Calculated properties

compound; symmetry; system; lab value; method; remark; result
Cr2MnSnN; P4/mmm; -; -; r²SCAN; -; "magnitude of e²qQ/h at the N site 0.406 MHz; highest pure quadrupole resonance frequency of nitrogen 0.380 MHz"
Sr3NF3; Pm-3m; (210) surface, ending in half a plane of SrF2 over Sr2NF, from the bulk band edges; -; r²SCAN; -; surface EA 0.9 eV
C10H12N2O3S; P-1; -; -; r²SCAN+rVV10; -; "electron effective mass for density of states calculations 7.1 m_e; effective density of states in the conduction band at 300 K 4.8e+20 per cm³; CB1–CB2 separation 0.16 eV; hole eff. mass 9.5 m_e; valence band DOS mass 11 m_e; valence band effective density of states Nv at 300 K 8.8e+20 per cm³"
SrAlSiH; P3m1; -; -; r²SCAN; -; "11 component of the elastic stiffness tensor in Voigt notation 150 GPa; 12 component of the elastic stiffness tensor in Voigt notation 39.7 GPa; 13 component of the elastic stiffness tensor in Voigt notation 22.4 GPa; 33 component of the elastic stiffness tensor in Voigt notation 71.9 GPa; 44 component of the elastic stiffness tensor in Voigt notation 42.7 GPa; 14 component of the elastic stiffness tensor in Voigt notation -15.2 GPa"
TiRh4; I4/m; -; -; HSE; -; electronic DOS in a window of about ±0.2 eV centered on the Fermi energy 0.444 states/eV per atom
Ga3AlN4; Pmn21; (210) surface; -; r²SCAN; -; surface energy 2.0 J/m^2
Pt2SeS; P4/mmm; -; -; MVS; -; "electronic DOS in a window of about ±0.2 eV centered on the Fermi energy 0.463 states/eV per atom; average Fermi velocity 10.78 10⁵ m/s"
C13H9Cl2NO3S; P-1; -; -; r²SCAN+rVV10; -; "average atomic basin volume of carbon from Bader analysis 10.5 Å³; average atomic basin volume of hydrogen from Bader analysis 6.0 Å³; average atomic basin volume of oxygen from Bader analysis 17.6 Å³; average atomic basin volume of nitrogen from Bader analysis 13.2 Å³; average atomic basin volume of sulfur from Bader analysis 5.6 Å³; average atomic basin volume of chlorine from Bader analysis 30.0 Å³"
Ca2Ni3O8 (310) surface; C2/m; terminated by O over O and Ni, from the bulk band edges; -; r²SCAN+U; -; VBM depth below vacuum 5.6 eV
Y6Zn23 (111) surface; Fm-3m; terminated by Zn over 3 Zn; -; r²SCAN; -; workfunction 4.2 eV
ScMoO4Cl; C2/m; -; -; HSE; -; computed E_gap 4.5 eV
BiMgZnInO6; R3; -; -; an estimate of the branch point (r²SCAN); -; branch-point energy relative to the valence band maximum 2.75 eV
Be2B2O5; Cc; -; -; r²SCAN; -; ΔHf -2.7 eV atom⁻¹
ZrF2; P63/mmc; -; -; r²SCAN+rVV10; -; volume 14 Å^3/atom
Na2YSbTe4; P2/m; -; -; r²SCAN+rVV10; -; ΔHf -1.0 eV atom⁻¹
MgIn2S4; Fd-3m; T = 300 K; -; r²SCAN; -; "wavenumber below which modes carry 50% of the heat in a polycrystal with 100 nm grains 56 cm^-1; wavenumber below which modes carry 90% of the heat in a polycrystal with 100 nm grains 184 cm^-1"
B6As; R-3m; Si on As's site; -; r²SCAN with HSE06 band edges; -; "(0/1-) acceptor level above the valence band 0.38 eV; (0/1-) acceptor level below the conduction band 3.03 eV"
Ti4InN; Cmcm; (150) surface; -; r²SCAN; -; surface energy 1.9 J/m^2
Rb2AsOF5; I4mm; ε_biax = +1% in the (110) plane; -; GGA-PBEsol; -; "strain-induced change in total energy 0.298 meV/atom; half-trace of the in-plane stress tensor (compression negative) 0.271 GPa"
AlTeS; P21/c; +1.5% shear strain between [010] and [001]; -; GGA-PBEsol; doubtful; electronic DOS in a window of about ±0.4 eV centered on the Fermi energy 0.212 states/eV per atom
K2Pt(IO3)6; R-3; positive charge carriers (holes); -; HSE06+SOC; The holes are so heavy that they may hop rather than move in bands, which the calculation assumes; "300 K Seebeck coefficient when doped to 1e+18 carriers per cubic centimeter 704 μV K⁻¹; 300 K Seebeck coefficient when doped to 1e+19 carriers per cubic centimeter 506 μV K⁻¹; 300 K Seebeck coefficient when doped to 1e+20 carriers per cubic centimeter 310 μV K⁻¹; 300 K Seebeck coefficient when doped to 1e+21 carriers per cubic centimeter 122 μV K⁻¹"
NbO2; I41/a; (110) surface, ending in O over O and Nb; -; r²SCAN; -; computed surface bandgap Eg 0.00 eV
PbF4; C2/c; -; PbF4 (I4/mmm): density 6.7 g/cm³ (293 K); r²SCAN+D3(BJ); -; "volumetric mass density 7.507 g/cm³; average nearest-neighbour interatomic distance 2.171 angstrom; lattice constant a 9.893 angstrom; cell length b 5.083 angstrom; c lattice constant 5.084 angstrom; conventional unit-cell parameter β 101.4 deg"
SrZnGaGe2; I-4m2; -; -; r²SCAN; -; DOS at EF 0.24 per eV per atom